When Mg₄ZnSe₅ (R3m) (in the unit cell of Mg₄ZnS₅) is calculated with SevenNet-l3i5 (machine-learned potential) (remark: without LO-TO splitting), the highest Γ-point phonon frequency is 381 cm-1. We ran MACE-MPA-0 (machine-learned potential) on NiIn₅ (Pmma) (remark: without LO-TO splitting) and found that its highest Γ-point phonon frequency is 191 cm-1. When NaScW₂O₈ (P3̄m1) is calculated with PBEsol (remark: without LO-TO splitting), the highest Γ-point phonon frequency is 997 cm-1. When KTlPb₂Cl₆ (R3) (ε_biax = +1% in the (101̄0) plane) is calculated with PBEsol (remark: without LO-TO splitting), the highest Γ-point phonon frequency is 232 cm-1.